Computed values

Sn<sub>5</sub>S<sub>4</sub>Se<sub>6</sub> in C2/m was studied in r²SCAN+D3(BJ), where its unit-cell volume (30 atoms) equals 749.7 Å³.
Within r²SCAN+rVV10, Mn<sub>2</sub>FeSi in F-43m (remark: not the ground state) is found to have a cell volume of 190.2 Å³ and a number of atoms in the cell of 16.
Within PET-OMAD-S (machine-learned potential), Pd2HgCu3 in P4/mmm is found to have a conventional cell volume (Z = 1) of 82.95 Å³.
Within rev-vdW-DF2, Mn3GeO4 in Cm is found to have a cell volume V (Z = 2) of 185.3 Å³ and a volume per atom of 11.58 Å³.
C40 CrSi2 in P6222 was studied in PBE+D3, where its unit cell volume equals 103.1 Å³ and its number of atoms in the cell equals 9.
Within r²SCAN, CsRb<sub>3</sub>Zn<sub>2</sub>F<sub>9</sub> in P-3m1 is found to have a volume of the unit cell of 271.5 Å³, a number of atoms in the cell of 15 and a volume per atom of 18.10 Å³.
Within MS2, PtCuBe<sub>2</sub> in Fm-3m is found to have a unit-cell volume (16 atoms) of 166.6 Å³.
Within r²SCAN, Ru<sub>4</sub>CoPtAl<sub>6</sub> in P4/mmm is found to have a volume of the conventional unit cell (12 atoms) of 157.4 Å³ and a volume per atom of 13.12 Å³.
BeCd<sub>3</sub>SeTe<sub>3</sub> in Pmm2 was studied in PBEsol, where its cell volume equals 234.1 Å³ and its number of formula units Z equals 1.
V<sub>7</sub>Ir in Im-3m was studied in r²SCAN+SOC, where its cell volume (16 atoms) equals 211.5 Å³ and its volume per atom equals 13.22 Å³.
Within r²SCAN+rVV10, dysprosium aluminate perovskite is found to have a cell volume V of 201.4 Å³ and a number of formula units Z of 4.
Within Stillinger-Weber (force field), HgZn<sub>3</sub>S<sub>3</sub>Se in R3m is found to have a volume of the conventional unit cell (hexagonal axes) of 523.0 Å³, a number of formula units Z of 3 and a volume per atom of 21.79 Å³.
Within HSE06, SnSiO4 in I-4m2 is found to have a cell volume V (12 atoms) of 132.1 Å³ and a volume per atom of 11.01 Å³.
Within HSE06, GeSi<sub>3</sub>C<sub>4</sub> in I-42m is found to have a unit-cell volume (16 atoms) of 170.6 Å³.
Within PET-MAD-S 1.6 (machine-learned potential), Zr3CdC in Pm-3m is found to have a volume of the unit cell of 94.48 Å³ and a number of atoms in the cell of 5.
CsCoO<sub>2</sub> in I4<sub>1</sub>/amd was studied in r²SCAN+U, where its unit cell volume (Z = 4) equals 299.2 Å³.
Mg2TaN3 in Imm2 was studied in r²SCAN, where its unit cell volume (12 atoms) equals 125.0 Å³.
K<sub>2</sub>PuSi<sub>2</sub>O<sub>6</sub> in R-3m was studied in r²SCAN, where its volume of the unit cell (hexagonal axes, 33 atoms) equals 522.7 Å³.
HgGa<sub>4</sub>P<sub>4</sub>Te in R3m was studied in HISS, where its conventional cell volume (hexagonal axes) equals 668.1 Å³, its number of atoms in the cell equals 30 and its volume per atom equals 22.27 Å³.
Within PET-OMat-S+D3(BJ) (machine-learned potential), AgScO<sub>2</sub> in P6<sub>3</sub>/mmc is found to have a conventional cell volume of 110.3 Å³, a number of atoms in the cell of 8 and a volume per atom of 13.78 Å³.
Within r²SCAN, YRhSbO in P4/nmm is found to have a unit cell volume (8 atoms) of 146.3 Å³.
MgCd<sub>2</sub>(O<sub>2</sub>)<sub>3</sub> in C2/m was studied in r²SCANh, where its unit cell volume equals 213.7 Å³, its number of atoms in the cell equals 18 and its volume per atom equals 11.87 Å³.
Within r²SCAN, FePtAu in P4mm is found to have a unit cell volume (18 atoms) of 272.2 Å³ and a volume per atom of 15.12 Å³.
Within GFN1-xTB (tight binding), Ti4WC5 in R-3m is found to have a volume of the conventional unit cell (hexagonal axes) of 285.9 Å³, a number of formula units Z of 3 and a volume per atom of 9.531 Å³.